Q: What does r2SCAN give for TaCaSbO6 [P-31c, trigonal]?
A: The phonon contribution to the entropy (T = 50 K) is 13.5 J/(mol K), the phonon contribution to the entropy (T = 100 K) is 45.0 J/(mol K), the phonon contribution to the entropy (T = 200 K) is 112.5 J/(mol K), the phonon contribution to the entropy (T = 298 K) is 171.9 J/(mol K), the phonon contribution to the entropy (T = 600 K) is 305.1 J/(mol K) and the phonon contribution to the entropy (T = 1000 K) is 413.1 J/(mol K).

Q: What does r2SCAN give for Ni13Dy3B2 [P6/mmm, hexagonal]?
A: The phonon contribution to the entropy (T = 50 K) is 41 J/(mol K), the phonon contribution to the entropy (T = 100 K) is 158 J/(mol K), the phonon contribution to the entropy (T = 200 K) is 369 J/(mol K), the phonon contribution to the entropy (T = 298 K) is 522 J/(mol K), the phonon contribution to the entropy (T = 600 K) is 817 J/(mol K) and the phonon contribution to the entropy (T = 1000 K) is 1040 J/(mol K).